At the rev-vdW-DF2 level, ZrNbV4 (No. 216) shows a cell volume (Z = 4) of 373.5 Å³.
According to PBEsol, AgAu3O6 (No. 1) has a cell volume of 129.6 Å³, a number of formula units Z of 1 and a volume per atom of 12.96 Å³.
According to r2SCAN, SrMgAu (No. 62) has a cell volume V of 315.4 Å³, a number of atoms in the cell of 12 and a volume per atom of 26.28 Å³.
At the PBEsol level, Ca5In (No. 12) shows a unit cell volume (12 atoms) of 429.1 Å³.
At the r2SCAN+rVV10 level, hexagonal tungsten trioxide (No. 191) shows a unit cell volume (Z = 3) of 180.1 Å³.
According to r2SCAN, Ho5Tl3 (No. 62) has a volume of the conventional unit cell (32 atoms) of 907.8 Å³.
According to r2SCAN+rVV10, CsTlHgBr4 (No. 11) has a unit cell volume (Z = 2) of 495.9 Å³.
According to BLYP, tungsten oxytetrachloride (No. 79) has a cell volume (12 atoms) of 879.7 Å³.
At the r2SCAN level, V2W5Mo5 (No. 12) shows a volume of the unit cell of 367.9 Å³, a number of formula units Z of 2 and a volume per atom of 15.33 Å³.
At the r2SCAN level, Cd5Se4S (No. 119) shows a unit cell volume of 562.2 Å³ and a number of formula units Z of 2.
At the EAM (force field) level, TaCoNi (No. 107) (remark: doubtful: it relaxed to a cell whose proportions differ from the given one's by over 8%) shows a cell volume V of 76.84 Å³ and a number of formula units Z of 2.
According to HSE06+D3, C4H5ClN2O4 (No. 14) has a unit cell volume (Z = 4) of 651.5 Å³.
At the SG4 level, HfNiCuSi2 (No. 119) shows a cell volume (Z = 2) of 135.2 Å³.
According to PET-OMat-S (machine-learned potential), Co2Pd3Ni3 (No. 6) has a cell volume V (8 atoms) of 100.9 Å³.
At the r2SCAN+SOC level, Hf2Cu2AlSiAs2 (No. 115) shows a unit cell volume of 128.8 Å³, a number of atoms in the cell of 8 and a volume per atom of 16.10 Å³.
At the r2SCAN level, SnPb5SeTe5 (No. 8) shows a volume of the conventional unit cell of 806.9 Å³ and a number of atoms in the cell of 24.